DFT results

## CaCo4Ge6 in I-42m
DFT-r2SCAN results
elastic tensor component C11: 261 GPa
elastic tensor component C12: 54.0 GPa
elastic tensor component C13: 77.1 GPa
elastic tensor component C33: 282 GPa
elastic tensor component C44: 90.6 GPa
elastic tensor component C66: 21.7 GPa

## Ba3FeO5 in Pnma
DFT-HSE06 results
calculated Eg^dir: 1.41 eV

## CdHg2Zn2Te5 in R3m
DFT-r2SCAN results
lowest zone-center optical phonon frequency (negative if imaginary): 17.16 cm⁻¹

## CaLa2Mg5 in I4/mmm
DFT-r2SCAN results
d(log moment)/d(log volume): 3.08
bulk modulus (K): 31.7 GPa